compound & space group & functional & result \\
\hline
Br2CaClSbSr2 & P4/mmm & r2SCAN meta-GGA & hole mass (harmonic mean over directions) 0.366 m_e; highest zone-centre vibration of the computed cell 193.0 cm⁻¹ \\
CdSSe3Te2Zn5 & Cm & r2SCAN meta-GGA & hole mass (harmonic mean over directions) 0.318 m_e; highest zone-centre vibration of the computed cell 297.7 cm⁻¹; energy of mixing from CdZn5SSe5 and CdZn5STe5 in the Cm structure 12.91 meV/atom \\